- Y4PdSeS2 in P2/m: r2SCAN interband ε2 (3 eV) 5.0, interband ε2 (5 eV) 5.9
- Ba2MgNiIn6 in R-3m: r2SCAN interband ε2 (3 eV) 11, interband ε2 (5 eV) 4.3
- HfTiAl2 in P4/mmm: r2SCAN interband ε2 (0.5 eV) 39, interband ε2 (0.75 eV) 40, interband ε2 (1 eV) 23, interband ε2 (1.25 eV) 19, interband ε2 (1.5 eV) 17, interband ε2 (2 eV) 17
- Hf-Zr-Al compound HfZr2Al in P4/mmm: r2SCAN interband ε2 (3 eV) 18, interband ε2 (5 eV) 11
- Y-Pd-Cu-Ga compound Y2PdCuGa4 in Amm2: r2SCAN interband ε2 (0.5 eV) 40, interband ε2 (0.75 eV) 30, interband ε2 (1 eV) 41, interband ε2 (1.25 eV) 31, interband ε2 (1.5 eV) 28, interband ε2 (2 eV) 22
- tantalum nickel phosphide (Ta5Ni4P4) in I4/m: r2SCAN interband ε2 (3 eV) 17, interband ε2 (5 eV) 12
- Zr4Ni2S in C2/m: r2SCAN interband ε2 (3 eV) 14, interband ε2 (5 eV) 8.8
- Sc2Cu2Ga3 in Cmcm: r2SCAN interband ε2 (0.5 eV) 73, interband ε2 (0.75 eV) 50, interband ε2 (1 eV) 29, interband ε2 (1.25 eV) 20, interband ε2 (1.5 eV) 21, interband ε2 (2 eV) 21
- Sr2AgIn3Ga4 in P-4m2: r2SCAN interband ε2 (3 eV) 19, interband ε2 (5 eV) 4.9
- Ag-Zn-Al compound Ag2ZnAl in P2/m: r2SCAN interband ε2 (3 eV) 10, interband ε2 (5 eV) 3.5
- Ca-Y-Ag compound CaYAg10 in Pmmm: r2SCAN interband ε2 (3 eV) 3.3, interband ε2 (5 eV) 4.4
- Y4GeSb2As in P2/m: r2SCAN+rVV10 interband ε2 (0.5 eV) 27, interband ε2 (0.75 eV) 27, interband ε2 (1 eV) 16, interband ε2 (1.25 eV) 11, interband ε2 (1.5 eV) 10, interband ε2 (2 eV) 8.1